Computed values

Formula, Space group, Case, Theory, Remark, Result
Bi1 Cd2 Ge1 Na1 Sr1, P2₁/m, -, r2SCAN, -, shear elastic modulus 20 GPa; Young modulus 52 GPa
Nb2 W1, -, "(001) surface slab, ≈10 Å thick, Nb → Mo substitution at the outermost Nb sites", LDA, -, D(E) averaged from about 0.2 eV below to about 0.2 eV above EF 1.542 states/eV per atom
Ca4As2N, I4/mmm, -, r2SCAN, -, electron occupation of the 4s subshell per arsenic atom 1.8; EF-referenced center of mass of the occupied As 4s partial DOS -9.15 eV; electron occupation of the 4p subshell per arsenic atom 4.8; EF-referenced center of mass of the occupied As 4p partial DOS -0.96 eV; electron occupation of the 2p subshell per nitrogen atom 4.8; EF-referenced center of mass of the occupied N 2p partial DOS -1.19 eV
Ba5 N6 Sr1 Ta2, Amm2, -, HSE06, -, E_form -0.87 eV per atom
HgTi2I6, C2/m, -, r2SCAN+U+rVV10, -, hole effective mass along c 0.35 m₀; hole effective mass along the b axis 0.69 m₀; effective hole mass parallel to a 0.73 m₀
Cu1 Mg1 Sr1 Zn2, Imm2, -, r2SCAN, -, L* (CIELAB colour) 89; a* coordinate in CIELAB color space 2; yellowness (b*) 10; C* 11
H1 Na1 Te1, P2₁/m, -, LDA, -, lowest zone-center optical phonon frequency (negative if imaginary) -164.6 cm-1; mean clamped-ion dielectric constant 5.228; mean long-wavelength refractive index 2.287
O6 Pt1 Sr2 Ti1, I4/m, -, r2SCAN, -, in-plane (ab) electron effective mass 0.28 m₀; effective electron mass in the c direction 17 m₀
Mg2 Pb2 S3 Se1, R3m, -, r2SCAN, -, E_form -1.00 eV per atom
Ir2 Ti2 Y1, I4/mmm, -, r2SCAN, "metallic, and in good metals electrons carry most of the heat", Pugh's ductility index (B/G) 4.27; longitudinal acoustic velocity 4.56 km/s; transverse wave speed cT 1.93 km/s; average sound velocity 2.18 km/s; Debye temperature 242 K; minimum phonon thermal conductivity 0.65 W/m·K
monolayer BiOCl stacked on monolayer SnSb₂Te₄, -, -, HSE06 with r2SCAN's spin-orbit shift, -, calculated bandgap of SnSb₂Te₄ 0.585 eV; calculated bandgap of BiOCl 3.51 eV
Co2 La2 Mg1, Immm, -, AM05, doubtful: it includes the strain energy of another functional's geometry, E_form 0.03 eV per atom
rutile titanium dioxide, P4₂/mnm, "Pᵢ defect, growth conditions most conducive to defect formation", r2SCAN with HSE06 band edges, further charges may be stable, defect formation energy E^f for a mid-gap Fermi level -4.53 eV
Au1 C5 Hf7, Cmcm, -, r2SCAN, -, mean Bader effective charge QB of Hf 1.85 e; mean Bader effective charge QB of Au -2.15 e; mean Bader effective charge QB of C -2.16 e
shandite Co₃In₂S₂, -, -, r2SCAN, -, closest Co–S contact distance 2.16 Å; closest Co–In contact distance 2.65 Å
S2 Sn1 Te2 Zr1, P3m1, -, r2SCAN+D3(BJ)+SOC, -, D(E) averaged from about 0.2 eV below to about 0.2 eV above EF 0.165 states/eV per atom